* C4H6Se4 in P2_1/c, with the lattice vectors of C4H6S4: r²SCAN+D3(BJ) Hill-averaged shear modulus GH 7.64 GPa, Young's modulus E in the Hill approximation 20.81 GPa, Poisson's ratio (Voigt–Reuss–Hill average) 0.362
* SrCa2Al in P4/mmm: SevenNet-0 (machine-learned potential) Hill-averaged shear modulus GH 4.23 GPa, Young's modulus E in the Hill approximation 11.66 GPa, elastic stiffness c11 26.38 GPa, elastic stiffness c12 11.68 GPa, elastic stiffness c13 17.24 GPa, elastic stiffness c33 16.08 GPa
* ZnIn2SnO6 in R-3: PET-OMat-S+D3(BJ) (machine-learned potential) Hill-averaged shear modulus GH 57.69 GPa, Young's modulus E in the Hill approximation 151.2 GPa, elastic stiffness c11 239.5 GPa, elastic stiffness c12 121.0 GPa, elastic stiffness c13 66.48 GPa, elastic stiffness c33 221.2 GPa
* HfAg5 in P-62m: PET-OMAD-S (machine-learned potential) Hill-averaged shear modulus GH 40.55 GPa, Young's modulus E in the Hill approximation 109.6 GPa, elastic stiffness c11 193.9 GPa, elastic stiffness c12 104.1 GPa, elastic stiffness c13 77.39 GPa, elastic stiffness c33 202.8 GPa
* Sn in P43212: PBEsol Hill-averaged shear modulus GH 23.67 GPa, Young's modulus E in the Hill approximation 58.91 GPa, elastic stiffness c11 82.83 GPa, elastic stiffness c12 16.90 GPa, elastic stiffness c13 23.71 GPa, elastic stiffness c33 55.11 GPa [experimental value: Sn (I41/amd): shear modulus 20.8 GPa, Young's modulus 49.9 GPa (cast)]
* Au2AsPSe8 in P1: HSE06+D3(BJ) Hill-averaged shear modulus GH 10.24 GPa, Young's modulus E in the Hill approximation 26.22 GPa, highest zone-center phonon frequency of the computed cell 486.4 cm^-1, mixing energy relative to AuPSe4 and AuAsSe4 in the P-1 structure 0.131 meV atom⁻¹, Poisson's ratio (Voigt–Reuss–Hill average) 0.280
* Ta2MnPt9 in P4/mmm, with the lattice vectors of Zr2MnPt9: SevenNet-l3i5 (machine-learned potential) Hill-averaged shear modulus GH 49.59 GPa, Young's modulus E in the Hill approximation 137.4 GPa, elastic stiffness c11 270.0 GPa, elastic stiffness c12 171.5 GPa, elastic stiffness c13 163.4 GPa, elastic stiffness c33 257.3 GPa
* MgPt4PdSb in P4/mmm: PET-OMat-S (machine-learned potential) Hill-averaged shear modulus GH 61.95 GPa, Young's modulus E in the Hill approximation 164.4 GPa, elastic stiffness c11 217.9 GPa, elastic stiffness c12 132.5 GPa, elastic stiffness c13 124.7 GPa, elastic stiffness c33 227.3 GPa
* SrPb3Ga4O10 in P1: SevenNet-0 (machine-learned potential) Hill-averaged shear modulus GH 38.97 GPa, Young's modulus E in the Hill approximation 102.1 GPa, Poisson's ratio (Voigt–Reuss–Hill average) 0.310, polycrystalline longitudinal elastic wave velocity vl 4.336 km s⁻¹, transverse acoustic velocity vT in polycrystalline form 2.276 km s⁻¹, θD from the mean sound velocity 313.8 K
* Ga2Al3PN4 in R3m: SevenNet-0 (machine-learned potential) Hill-averaged shear modulus GH 64.01 GPa, Young's modulus E in the Hill approximation 169.0 GPa, elastic stiffness c11 245.0 GPa, elastic stiffness c12 96.27 GPa, elastic stiffness c13 103.8 GPa, elastic stiffness c33 322.9 GPa
* LiTiPdGa in F-43m: PET-OMAD-S+D3(BJ) (machine-learned potential) Hill-averaged shear modulus GH 58.25 GPa, Young's modulus E in the Hill approximation 152.8 GPa, elastic stiffness c11 166.6 GPa, elastic stiffness c12 119.6 GPa, elastic stiffness c44 105.2 GPa, Poisson's ratio (Voigt–Reuss–Hill average) 0.312
* V2Cr2C3 in C2/m: MACE-MPA-0 (machine-learned potential) Hill-averaged shear modulus GH 147.7 GPa, Young's modulus E in the Hill approximation 372.6 GPa, Poisson's ratio (Voigt–Reuss–Hill average) 0.261, polycrystalline longitudinal elastic wave velocity vl 8.687 km s⁻¹, transverse acoustic velocity vT in polycrystalline form 4.937 km s⁻¹, θD from the mean sound velocity 772.4 K